Calculations on CuNiF4 in P21/c with r2SCAN+U yield an average Bader charge of Cu of 1.46 e, an average Bader charge of Ni of 1.52 e and an average Bader charge of F of -0.74 e. With DFT-r2SCAN, we obtain for tetragonal Cu3AlSe4 in No. 121 an average Bader charge of Cu of 0.49 e, an average Bader charge of Al of 2.19 e and an average Bader charge of Se of -0.92 e. With DFT-r2SCAN, we obtain for orthorhombic Sr3Pt4Al4 in No. 63 an average Bader charge of Sr of 1.39 e, an average Bader charge of Pt of -2.87 e and an average Bader charge of Al of 1.83 e. Calculations on Sr2Cu4BiAs3 in P-4m2 with DFT-r2SCAN yield an average Bader charge of Sr of 1.42 e, an average Bader charge of Cu of 0.00 e, an average Bader charge of Bi of -0.11 e and an average Bader charge of As of -0.91 e.